First-principles data

crystal  symmetry  theory  result
U-Pd-Ga compound UPdGa  P6̄2m  DFT-r2SCAN  U spin moment magnitude (with SOC) 2.14 μB
francium molybdenum chloride (Fr₂MoCl₆)  Fm3̄m  r2SCAN+U+rVV10  Mo spin moment magnitude (with SOC) 1.45 μB; total spin magnetic moment with spin-orbit coupling 2.00 μB per formula unit
FeIr8  I4/mmm  DFT-r2SCAN  Fe spin moment magnitude (with SOC) 3.05 μB; Ir spin moment magnitude (with SOC) 0.14 μB; total spin magnetic moment with spin-orbit coupling 1.73 μB per formula unit
francium osmium fluoride (Fr₃OsF₇)  P4/mbm  DFT-r2SCAN  Os spin moment magnitude (with SOC) 0.94 μB; total spin magnetic moment with spin-orbit coupling 1.86 μB per formula unit
Ti3CoIr2Ga2Al  Amm2  DFT-r2SCAN  Co spin moment magnitude (with SOC) 0.75 μB
Pu₂Br₃Cl  C2/m  r2SCAN+U  Pu spin moment magnitude (with SOC) 5.37 μB; total spin magnetic moment with spin-orbit coupling 11.74 μB per formula unit
rubidium actinium cobalt oxide (RbAcCoO₄)  P2₁/m  r2SCAN+U  Co spin moment magnitude (with SOC) 2.93 μB; O spin moment magnitude (with SOC) 0.38 μB
francium vanadium molybdenum oxide (FrVMo₂O₈)  P3̄m1  r2SCAN+U  V spin moment magnitude (with SOC) 1.47 μB
copper iridium oxide (CuIrO₄)  I4₁md  DFT-r2SCAN  Cu spin moment magnitude (with SOC) 0.75 μB
thallium manganese tin iodide (Tl₂MnSnI₆)  R3  r2SCAN+U+rVV10  Mn spin moment magnitude (with SOC) 4.60 μB
lanthanum manganese platinum antimonide (La₂MnPt₃Sb₄)  P4̄m2  DFT-r2SCAN  Mn spin moment magnitude (with SOC) 3.92 μB
CrAu8Ga2  C2/m  DFT-r2SCAN  Cr spin moment magnitude (with SOC) 3.79 μB; total spin magnetic moment with spin-orbit coupling 4.26 μB per formula unit
francium sodium americium bromide (Fr₂NaAmBr₆)  Fm3̄m  r2SCAN+rVV10  Am spin moment magnitude (with SOC) 5.63 μB; total spin magnetic moment with spin-orbit coupling 5.84 μB per formula unit
rubidium silver mercury chloride (Rb₂AgHg₂Cl₈)  C2/m  r2SCAN+rVV10  Ag spin moment magnitude (with SOC) 0.34 μB
potassium strontium osmium oxide (KSrOsO₄)  I4mm  DFT-r2SCAN  Os spin moment magnitude (with SOC) 1.07 μB
sodium lead copper chloride (NaPbCu₂Cl₆)  P1  r2SCAN+U+rVV10  Cu spin moment magnitude (with SOC) 0.32 μB; total spin magnetic moment with spin-orbit coupling 1.00 μB per formula unit
yttrium scandium bismuth telluride (YScBiTe)  R3m  r2SCAN+rVV10  Y spin moment magnitude (with SOC) 0.22 μB; total spin magnetic moment with spin-orbit coupling 0.69 μB per formula unit
AcFeO3  Pm-3m  r2SCAN+U  Fe spin moment magnitude (with SOC) 3.89 μB
LuCm(PO₄)₂  I4̄m2  DFT-r2SCAN  Cm spin moment magnitude (with SOC) 6.25 μB; total spin magnetic moment with spin-orbit coupling 6.84 μB per formula unit
nickel iron protactinium oxide (NiFePa₂O₈)  I4̄  r2SCAN+U  Ni spin moment magnitude (with SOC) 1.98 μB; Fe spin moment magnitude (with SOC) 3.85 μB; total spin magnetic moment with spin-orbit coupling 2.00 μB per formula unit
CrNi9Sb2  P4/mmm  DFT-r2SCAN  Cr spin moment magnitude (with SOC) 2.60 μB; total spin magnetic moment with spin-orbit coupling 3.60 μB per formula unit
cesium zinc plutonium bromide (CsZn₂PuBr₈)  R3̄  r2SCAN+rVV10  Pu spin moment magnitude (with SOC) 4.65 μB; total spin magnetic moment with spin-orbit coupling 4.86 μB per formula unit
Ce₂SiO₄Te  Pbcm  r2SCAN+U  Ce spin moment magnitude (with SOC) 0.95 μB; total spin magnetic moment with spin-orbit coupling 1.98 μB per formula unit
EuCrAmSnO₆  F4̄3m  r2SCAN+U  Eu spin moment magnitude (with SOC) 6.56 μB; Cr spin moment magnitude (with SOC) 2.36 μB; Am spin moment magnitude (with SOC) 5.91 μB; total spin magnetic moment with spin-orbit coupling 9.82 μB per formula unit
half-Heusler CoMnTe  -  DFT-r2SCAN  Co spin moment magnitude (with SOC) 0.18 μB; Mn spin moment magnitude (with SOC) 3.75 μB; total spin magnetic moment with spin-orbit coupling 4.00 μB per formula unit
Tl3BiNp2O9  P-3m1  r2SCAN+U  Np spin moment magnitude (with SOC) 1.02 μB
pyrochlore Cu₂Hg₂SF₆  -  DFT-r2SCAN  Cu spin moment magnitude (with SOC) 0.77 μB; total spin magnetic moment with spin-orbit coupling 1.99 μB per formula unit
Tl-2234 (TBCCO-2234)  -  DFT-r2SCAN  Cu spin moment magnitude (with SOC) 0.45 μB
neptunium cobalt carbide (NpCoC₂)  Amm2  DFT-r2SCAN  Np spin moment magnitude (with SOC) 3.09 μB
GdFeTeO₆  P3̄1c  r2SCAN+U  Gd spin moment magnitude (with SOC) 6.85 μB; Fe spin moment magnitude (with SOC) 4.02 μB
copper titanium tantalum oxide (Cu₃Ti₂Ta₂O₁₂)  C2/m  r2SCAN+U  Cu spin moment magnitude (with SOC) 0.69 μB
AmClF  P4/nmm  DFT-r2SCAN  Am spin moment magnitude (with SOC) 6.12 μB